vdW-DF-cx gives YZrZnCd intermetallic (I4/mmm) a cell volume V of 343.2 Å³ and a number of atoms in the cell of 16. PBEsol gives Al3AsBi3In (Amm2) a unit cell volume (16 atoms) of 494.5 Å³. PBE gives beta-tin(IV) nitride a volume of the unit cell of 238.4 Å³ and a number of atoms in the cell of 14. r2SCAN+D3(BJ) predicts that Ge3Si3Ta2W (C2) has a conventional cell volume (18 atoms) of 263.6 Å³. r2SCAN gives F7GeIn (P2_1) a volume of the unit cell of 219.8 Å³ and a number of formula units Z of 2. r2SCAN predicts that La3RuAu2 intermetallic (Cmmm) has a conventional cell volume (Z = 4) of 609.1 Å³. r2SCAN gives the lanthanum zinc oxide La2ZnO4 (P4_2/ncm) a cell volume of 393.7 Å³ and a number of atoms in the cell of 28. PET-OMat-S (machine-learned potential) gives VRu3 intermetallic (P6_3/mmc) a volume of the conventional unit cell of 109.7 Å³ and a number of formula units Z of 2.